Simulation summary

formula, space group, case, theory, remark, result
Ni9Mg2Ca, "R-3m, #166", -, r²SCAN, -, DOS at the Fermi level 0.75 per eV per atom
Ga5Ir2Sr, "Immm, #71", 193Ir Mössbauer spectrum, r²SCAN, -, Ir isomer shift relative to Ir metal 0.59 mm/s
RuCrMo2N4, "P3m1, #156", "(11-20) facet, d_slab = 5.6 Å", SevenNet-0 (machine-learned potential), -, surface energy 0.76 J/m^2
Ti4InTe8, "R-3m, #166", -, r²SCAN, -, spin-wave bandwidth 64 meV
Fe2Y2CP2, "C2/m, #12", -, r²SCAN, -, log-log slope of magnetic moment versus volume 4.42; bulk modulus of elasticity 89.7 GPa
ordered Ga0.5Al0.5N, "Pna21, #33", -, r²SCAN, -, magnetization M 0.00 Bohr magnetons per atom
PdIn2, Fm-3m, -, GGA-PBEsol, -, lowest Γ-point phonon frequency excluding acoustic modes (imaginary reported as negative) 130.9 cm-1
BiBaSbO6, "P-31c, #163", point defect V(O), HSE, further charges may be stable, (2+/+) charge transition level above the VBM 1.60 eV; (2+/+) charge transition level below the CBM 1.76 eV; (+/0) charge transition level above the VBM 1.81 eV; (+/0) charge transition level below the CBM 1.55 eV